r2SCAN meta-GGA predicts that tetragonal AsCuMg in P4/nmm has a unit cell volume (Z = 6) of 315.0 Å³ and a volume per atom of 17.50 Å³.
r2SCAN+rVV10 gives monoclinic BrClPd in P2<sub>1</sub>/c a conventional cell volume (Z = 4) of 293.0 Å³ and a volume per atom of 24.42 Å³.
r2SCAN meta-GGA predicts that cubic BiRhZr in F-43m has a volume of the unit cell of 263.0 Å³ and a number of formula units Z of 4.
DFT (PBEsol) predicts that tetragonal FeGe<sub>2</sub> in P4<sub>2</sub>/mnm has a volume of the conventional unit cell (Z = 2) of 97.19 Å³ and a volume per atom of 16.20 Å³.
r2SCAN+D3(BJ) gives GaAl4N5 in R3m a cell volume (hexagonal axes) of 315.6 Å³ and a number of formula units Z of 3.
r2SCAN+rVV10 predicts that CsLaCdPo3 in Cmcm has a unit-cell volume of 991.0 Å³, a number of atoms in the cell of 24 and a volume per atom of 41.29 Å³.
r2SCAN meta-GGA predicts that tetragonal RhRuTi<sub>2</sub> in P4/mmm has a volume of the conventional unit cell of 58.20 Å³, a number of formula units Z of 1 and a volume per atom of 14.55 Å³.
r2SCAN meta-GGA gives monoclinic C<sub>2</sub>Fe<sub>3</sub>P<sub>2</sub>RuSc<sub>2</sub> in Cm a unit cell volume (Z = 2) of 242.4 Å³.
DFT-LDA gives hexagonal BP in P-6m2 a conventional cell volume (2 atoms) of 20.04 Å³.
r2SCAN meta-GGA predicts that orthorhombic Pt<sub>3</sub>V<sub>2</sub> in Immm has a volume of the conventional unit cell of 143.3 Å³ and a number of atoms in the cell of 10.
DFT (PBE) gives orthorhombic LiMg<sub>2</sub>MnO<sub>4</sub> in Cmce a unit cell volume of 300.5 Å³ and a number of atoms in the cell of 32.
r2SCAN meta-GGA predicts that trigonal Li<sub>3</sub>PdPt<sub>2</sub> in P-3m1 has a conventional cell volume of 81.72 Å³, a number of atoms in the cell of 6 and a volume per atom of 13.62 Å³.
Stillinger-Weber (force field) predicts that trigonal Cd<sub>2</sub>HgSSe<sub>2</sub> in P3m1 has a unit cell volume (Z = 1) of 161.1 Å³.
DFT (PBEsol) predicts that tetragonal ordered La<sub>3</sub>Zn<sub>2</sub>Al<sub>0.5</sub>Ga<sub>0.5</sub> in I4/mmm has a cell volume V (24 atoms) of 608.4 Å³.
r2SCAN+D3(BJ) gives monoclinic Mo<sub>2</sub>O<sub>8</sub>Zr in C2/m a volume of the unit cell of 319.6 Å³, a number of formula units Z of 2 and a volume per atom of 14.53 Å³.
DFT (PBEsol) predicts that tetragonal ordered Ge<sub>0.25</sub>Si<sub>0.75</sub> in P-4m2 has a unit cell volume of 83.05 Å³, a number of atoms in the cell of 4 and a volume per atom of 20.76 Å³.
r2SCANh gives rhombohedral ordered Hg<sub>0.125</sub>Zn<sub>0.875</sub>O<sub>2</sub> in R-3 a cell volume (hexagonal axes) of 720.7 Å³ and a number of atoms in the cell of 72.
WC predicts that tetragonal In<sub>2</sub>La<sub>3</sub>Zn in P4/mmm has a unit cell volume (6 atoms) of 169.6 Å³.
DFT (PBEsol) gives tetragonal Co<sub>2</sub>GeLaSb in P4/nmm a cell volume (10 atoms) of 178.3 Å³.
DFT (PBEsol) predicts that Ti3WSi4 in Pmmm has a unit cell volume of 113.8 Å³, a number of formula units Z of 1 and a volume per atom of 14.23 Å³.
r2SCAN meta-GGA gives cubic Hf<sub>4</sub>Se<sub>8</sub>Zn in F-43m a conventional cell volume (52 atoms) of 1263 Å³.
r2SCAN meta-GGA gives trigonal Hg<sub>2</sub>MgTe<sub>3</sub> in P-3m1 a unit cell volume (Z = 1) of 167.5 Å³ and a volume per atom of 27.91 Å³.
DFT (PBEsol) predicts that monoclinic CsH<sub>2</sub>O<sub>8</sub>P<sub>2</sub>Sc in P2<sub>1</sub>/c has a unit cell volume (56 atoms) of 714.2 Å³.
r2SCAN+rVV10 predicts that monoclinic KPdS<sub>2</sub> in P2/m has a unit cell volume (Z = 2) of 173.3 Å³ and a volume per atom of 21.66 Å³.